DFT results

F4LiNa2 (Fd-3m) was studied in GGA-PBEsol, where its cell volume V equals 730.9 Å³, its number of formula units Z equals 8 and its volume per atom equals 13.05 Å³. CaGa2O6Si (P-1) was studied in r²SCAN, where its cell volume V equals 223.8 Å³ and its number of atoms in the cell equals 20. NbTa5 (Cmmm) was studied in BEEF-vdW, where its cell volume V (Z = 2) equals 220.1 Å³. Within EAM (force field), L12 AuPd3 is found to have a cell volume V of 61.09 Å³ and a number of atoms in the cell of 4. Within PET-MAD-S 1.6 (machine-learned potential), Ag6Au2Sb (Immm) is found to have a cell volume V (18 atoms) of 332.5 Å³. Within GGA-PBEsol, full-Heusler MnRh2Ti is found to have a cell volume V of 222.8 Å³ and a number of atoms in the cell of 16. Within r²SCAN, GaHo3O6 (Cmc21) is found to have a cell volume V (Z = 4) of 518.4 Å³. Within BEEF-vdW, S6Sn5 (C2/m) is found to have a cell volume V of 615.9 Å³ and a number of formula units Z of 2. LaIr2Ge4 (Pnma) was studied in r²SCAN, where its cell volume V (Z = 4) equals 505.1 Å³. Within r²SCAN, Mg2NbNi9 (P4/mmm) is found to have a cell volume V (Z = 1) of 141.7 Å³. PS3Zn (C2/m) was studied in PBE+D3(BJ), where its cell volume V equals 386.1 Å³ and its number of formula units Z equals 4. Within r²SCAN, NbRu2Zn (P4/mmm) is found to have a cell volume V (4 atoms) of 58.37 Å³. Within HSE06, Nb2WMo (Fm-3m) is found to have a cell volume V of 264.5 Å³ and a number of formula units Z of 4. Bi3SbTe2 (C2/c) was studied in r2SCAN+rVV10, where its cell volume V equals 782.4 Å³ and its number of atoms in the cell equals 24. Within LDA, Fe3Sn (Pm-3m) is found to have a cell volume V of 51.02 Å³ and a number of atoms in the cell of 4. Au3CuSn4 (P2/m) was studied in LDA, where its cell volume V equals 167.5 Å³ and its number of formula units Z equals 1.